First-principles data

1. R-3m NaInSe2(10-14)/I-4 ZnIn2Se4(001), coincidence cell 2: r2SCAN+rVV10 with HSE06 band edges barrier height for holes going from the film to the substrate -0.505 eV, barrier height for electrons going from the substrate to the film -0.539 eV
2. P63mc AlN(11-20) on Fddd RuAl2(101): r2SCAN+rVV10 with HSE06 band edges barrier height for holes going from the film to the substrate -2.83 eV, barrier height for electrons going from the substrate to the film 2.22 eV